trirutile V2WO6; GW (G0W0 from r2SCAN); renormalisation factor Z at the valence-band maximum: 0.62; Z factor at the conduction band edge: 0.65
Ag2CuAsSe4 in I-4, no. 82; GW (G0W0 from HSE06); renormalisation factor Z at the valence-band maximum: 0.72; Z factor at the conduction band edge: 0.74
CuGa2AsTe2 in I-4m2, no. 119; GW (G0W0 from r2SCAN); renormalisation factor Z at the valence-band maximum: 0.72; Z factor at the conduction band edge: 0.76